{"formula": "iron diboride", "sg": "P6₃/mmc, hexagonal", "xc": "PBEsol+DMFT", "largest lasting moment of a d shell in the paramagnet [μB]": 0.213, "largest instantaneous moment of a d shell [μB]": 1.695, "mass enhancement of the quasiparticles": 1.334}
{"formula": "Ni₂GeO₆", "sg": "C2/m, monoclinic", "xc": "PBEsol+DMFT", "largest lasting moment of a d shell in the paramagnet [μB]": 0.006, "largest instantaneous moment of a d shell [μB]": 1.189}
{"formula": "Co2NiAg3", "sg": "P3m1", "xc": "PBEsol+DMFT", "largest lasting moment of a d shell in the paramagnet [μB]": 1.575, "largest instantaneous moment of a d shell [μB]": 1.849}
{"formula": "CuBi₂CrO₆", "sg": "C2/m, monoclinic", "xc": "PBEsol+DMFT", "largest lasting moment of a d shell in the paramagnet [μB]": 2.069, "largest instantaneous moment of a d shell [μB]": 2.445}
{"formula": "TiNbCoSi₂", "sg": "C2/m, monoclinic", "xc": "PBEsol+DMFT", "largest lasting moment of a d shell in the paramagnet [μB]": 0.135, "largest instantaneous moment of a d shell [μB]": 1.736, "mass enhancement of the quasiparticles": 1.212}
{"formula": "RhSbSe", "sg": "P213", "xc": "PBEsol+DMFT", "largest lasting moment of a d shell in the paramagnet [μB]": 0.000, "largest instantaneous moment of a d shell [μB]": 1.159}
{"formula": "ScRhGe", "sg": "P-62m", "xc": "PBEsol+DMFT", "largest lasting moment of a d shell in the paramagnet [μB]": 0.016, "largest instantaneous moment of a d shell [μB]": 1.203, "mass enhancement of the quasiparticles": 1.054}
{"formula": "Ni₂CoGe", "sg": "F4̄3m, cubic", "xc": "PBEsol+DMFT", "largest lasting moment of a d shell in the paramagnet [μB]": 0.417, "largest instantaneous moment of a d shell [μB]": 1.439, "mass enhancement of the quasiparticles": 1.685}